Simulation summary

Crystal & Symmetry & Case & Method & Result \\
\hline
BaSr2Cr2O8 & #5 & - & DFT-HSE06 & calculated least direct gap 2.30 eV \\
trigonal lutetium trihydride & - & (10-11) surface plane, 2 H termination above H, Lu, LuH3, Lu, 2 H, H, H, 2 H, Lu and LuH2 & DFT-r2SCAN & tensile surface stress averaged over directions 0.8 N/m \\
CuAu-type InGaAs2 & - & Zn substituting for Ga paired with an As vacancy defect, chemically ordered alloy & DFT-HSE06 & transition level above valence band (+2/0) 0.04 eV; transition level below conduction band (+2/0) 0.59 eV \\
Sn3TeSeS & #11 & - & HSE06 with spin–orbit coupling & undoped Seebeck coefficient (best conducting, 300 K) 206 μV/K; undoped Seebeck coefficient (best conducting, 600 K) 27 μV/K; undoped Seebeck coefficient (second, 300 K) -195 μV/K; undoped Seebeck coefficient (second, 600 K) -210 μV/K; undoped Seebeck coefficient (second, 900 K) -197 μV/K \\